Computed values

## YB6(110) on an AgCl(100) substrate
r²SCAN+rVV10 results
closest atomic contact across the interface: 2.22 Å
interfacial dipole energy: -1.17 eV